Calculated properties

At the r2SCAN level, LaY3 (P-6m2) shows a magnetic moment per formula unit of 0.4 μB. At the r2SCAN level, Fe10 Sc1 Si2 (Immm, orthorhombic) shows a total magnetic moment per formula unit of 23.55 μB. According to r2SCAN, O2 S1 Tm2 (P3̄m1, trigonal) (remark: 4f moments left out) has a total magnetic moment per formula unit of 0.00 μB. According to r2SCAN, Cr1 O1 (P6̄2m, hexagonal) (remark: not the ground state) has a total magnetic moment of 3.61 μB/formula unit. At the r2SCAN level, Hf2AlC MAX phase (P63/mmc) shows a total magnetic moment per formula unit of 0.00 μB. According to r2SCAN, Ba1 Be3 O4 (P6̄2c, hexagonal) has a total spin moment of 0.00 μB per formula unit. At the r2SCAN level, Ba16 Ga7 In1 Nb8 O48 (Fm3̄m, cubic) shows a total magnetic moment per formula unit of 0.00 μB. At the r2SCAN level, Hg1 Pb1 S2 (R3̄m, rhombohedral) shows a magnetic moment of 0.00 μB per formula unit. According to r2SCAN, F7 La1 Zr1 (P2₁, monoclinic) has a total magnetic moment of 0.00 μB/formula unit. According to HSEsol, Cu2 Mn1 Zn2 Zr1 (Imm2, orthorhombic) (remark: another spin order may be lower) has a net moment of 3.05 μB/formula unit. According to r2SCANh, Cd2 P2 Sr1 (P3̄m1, trigonal) has a net magnetic moment of 0.00 μB per formula unit. At the HSE06 level, Mg10 Ni3 O16 (Cm, monoclinic) shows a magnetic moment of 0.00 μB/formula unit. At the PBE+U level, Cr1 Na1 Nb1 O5 (C2/c, monoclinic) (remark: another spin order may be lower) shows a magnetic moment per formula unit of 2.0 μB. According to r2SCAN+rVV10, Ca1 Se2 Zn1 (Pmn2₁, orthorhombic) has a net magnetic moment of 0.00 μB per formula unit. At the r2SCAN level, Hf2 Rh1 (I4/mmm, tetragonal) shows a magnetic moment of 0.00 μB per formula unit. At the HSE12 level, Co3 Pd1 Pt1 (Imm2, orthorhombic) (remark: another spin order may be lower) shows a magnetic moment per formula unit of 6.45 μB.